First-principles data

When VMo2Re (Fm-3m) is calculated with r2SCAN meta-GGA, the net magnetic moment is 0.00 μB/atom.